{"compound": "BiMgIrO6", "space_group": "P-31c, no. 163", "system": "at 600 K", "method": "r2SCAN meta-GGA", "lattice thermal conductivity κL of an individual 100 nm crystallite along the a axis [W/mK]": 2.5, "lattice thermal conductivity along the b axis within a single 100 nm grain [W/mK]": 2.5, "lattice thermal conductivity along the c axis within a single 100 nm grain [W/mK]": 1.2}
{"compound": "Mo3Te2Se4", "space_group": "P-6m2, no. 187", "method": "r²SCAN+rVV10", "average electron effective mass [m_0]": 0.75}
{"compound": "Zn2TaN3", "space_group": "Cmc2_1, no. 36", "system": "substitutional Li on the Zn site", "method": "r²SCAN with HSE06 band edges", "remark": "further charges may be stable", "number of unpaired electrons per defect of charge 0": 1, "number of unpaired electrons per defect of charge -1": 0.00}
{"compound": "LaMoSbO6", "space_group": "P2_1/m, no. 11", "method": "r2SCAN meta-GGA", "computed band gap Eg [eV]": 3.4}